DFT results

[DFT-r2SCAN] mercury aluminum sulfide (HgAl2S4) (space group I-4), (1 0 0) facet, outermost layer half a layer of S, subsurface half a layer of S and HgAl2, from the bulk band edges: conduction band minimum below the vacuum level = 5.00 eV